Simulation summary

Ag8Ni (space group I4/mmm) by hybrid DFT (HSE06) → cell volume 303.5 Å³, number of atoms in the cell 18